DFT results

PET-OMat-S (machine-learned potential) gives Lu4Sb3Se [Pmm2] a B0 of 60 GPa. Boltzmann equation in the hybrid HSE06 gives AlSb [F-43m] a relative coherence contribution to the lattice thermal conductivity at 300 K (BTE, HSE06) of 0.40 %, a max-to-min anisotropy ratio of the phonon thermal conductivity at 300 K from HSE06 BTE calculations of 1.00, a κL along the lowest-κ direction at 300 K (HSE06, BTE) of 60.69 W m⁻¹ K⁻¹, an average fractional linewidth Γ/ω at T = 300 K from the HSE06 phonon BTE of 0.16 %, a HSE06-BTE ⟨κl⟩ at 300 K of 60.69 W m⁻¹ K⁻¹ and an average lattice thermal conductivity at 300 K for a grain size of 20 nm (HSE06) of 6.21 W m⁻¹ K⁻¹. In the lab, it shows a thermal conductivity of 60 W/(m K) (298 K, undoped). r²SCAN gives Ca2Pd6Be [Fm-3m] a λep⟨(ħω)²⟩ of 71.6 meV² and a logarithmic average phonon frequency ω_log in r2SCAN, including any spin-orbit correction of 14.0 meV. r2SCAN+rVV10 predicts that C13H12O4 [P21] has an elastic stiffness constant C44 of 4.8 GPa, an elastic stiffness constant C55 of 3.9 GPa, an elastic stiffness constant C66 of 7.6 GPa, an elastic stiffness constant C15 of -1.6 GPa, an elastic stiffness constant C25 of -1.2 GPa and an elastic stiffness constant C35 of 0.4 GPa.